Simulation summary

| crystal | space group | case | functional | remark | result |
|---|---|---|---|---|---|
| FH3O | Pnma | - | r2SCAN+rVV10 | - | shear modulus 12.2 GPa; elastic modulus (E) 30.6 GPa; Poisson's ratio 0.26; mass per unit volume 1.74 g/cm3; bulk modulus (K) 16.1 GPa; elastic anisotropy (universal index) 2.7 |
| AgRbSe | P-6m2 | - | HSE | - | calculated energy band gap 1.00 eV |
| Mn2PaTe6Tl3 | C2/m | - | r2SCAN+rVV10 | - | unsigned on-site spin magnetic moment (Mn, w/ SOC) 4.43 Bohr magnetons |
| MoSn4Zn | I4/mcm | - | r²SCAN | metallic, and in good metals electrons carry most of the heat | K/μ 2.39; longitudinal wave speed cL 4.02 km s⁻¹; speed of sound (transverse waves) 2.09 km s⁻¹; Debye sound velocity vD 2.34 km s⁻¹; Debye temperature 248 K; minimum lattice contribution to the thermal conductivity 0.58 W/m-K |
| Ni2O7Y2 | Fd-3m | - | r2SCAN+U | - | V/N 10.7 Å3/atom |
| ordered Sn0.5Si0.5Se2 | P-42c | electrons in the conduction band | r2SCAN + SOC | The undoped crystal's own electrons and holes change the coefficient by 10 μV/K or more up to 10¹⁸ per cm³ at 900 K, and the second set's often at heavier doping and lower temperature too. Those values hang on the gap, and on giving electrons and holes the same relaxation time. r2SCAN usually makes a gap too narrow. HSE06 gives these bands a gap of 1.22 eV | thermopower S with 1e+18 carriers/cm³ at 600 K -388 uV/K; thermopower S with 1e+19 carriers/cm³ at 600 K -208 uV/K; thermopower S with 1e+20 carriers/cm³ at 600 K -96 uV/K |
| Al4P3Bi | R3m | - | GGA-PBEsol | - | frequency of the lowest Γ-point optical mode (negative values denote imaginary frequencies) 38.35 cm^-1 |
| CuHfRbSe3 | P21/m | - | r2SCAN+rVV10 | - | electron effective mass along [010] 0.26 m_0; me* at 7° from a 1.6 m_0; me* (7° from c*) 10 m_0 |
| Ba2Lu2O5 | Ima2 | - | r²SCAN | - | frequency of the most intense IR-active phonon 268 cm^-1; maximum IR mode intensity 1195 km/mol; IR intensity summed over all modes 6406 km/mol; max. polar LO freq. 657 cm^-1 |
| O5OsRb3 | Cmcm | - | HSE | - | calculated energy band gap 1.42 eV |
| Hf16.67Si16.67O66.67 glass | - | W_Hf center, mean across sites | HSE | this method failed its lab check; a learned potential made the glass | (+/2+) level relative to the valence band maximum 2.72 eV; (+/2+) level's depth below the conduction band minimum 3.22 eV; (0/+) level relative to the valence band maximum 3.69 eV; (0/+) level's depth below the conduction band minimum 2.25 eV; (-/0) level relative to the valence band maximum 4.69 eV; (-/0) level's depth below the conduction band minimum 1.25 eV |
| Sr2UN3 | Fddd | - | r2SCAN shifted to the HSE06 gap | - | zero-frequency electronic refractive index 2.45; electronic contribution to the dielectric constant 6.00; RI at 589 nm 2.63; birefringence Δn at long wavelengths 0.055; Δn(589 nm) 0.041; direct absorption onset at α = 1 μm⁻¹ 2.24 eV |